{"formula": "O1 Se3 Te1", "sg": "P1", "case": "vacancy on the Se sublattice (V_{Se}), at (0.12, 0.56, 0.36) on Wyckoff site 1a, growth optimized to form this defect", "xc": "r2SCAN+rVV10 with HSE06 band edges", "remark": "further charges may be stable; From another starting structure this defect rearranged the whole cell, so a lower form exists, its energies are upper limits, and its levels may be wrong", "formation energy with Fermi level at valence band top (charge +2) [eV]": -0.06, "formation energy with Fermi level at valence band top (charge +1) [eV]": 0.29, "formation energy with Fermi level at valence band top (charge 0) [eV]": 0.39, "formation energy with Fermi level at valence band top (charge -2) [eV]": 2.35}
{"formula": "NaBS2 (sodium metathioborate)", "sg": "R-3c", "case": "Cl incorporated on the S sublattice (Cl_{S}), 18e (0.24, 0, 0.25), under optimal growth conditions for forming this defect", "xc": "r2SCAN with HSE06 band edges", "remark": "further charges may be stable", "formation energy with Fermi level at valence band top (charge +1) [eV]": 0.00, "formation energy with Fermi level at valence band top (charge 0) [eV]": 2.29, "formation energy with Fermi level at valence band top (charge -1) [eV]": 5.85}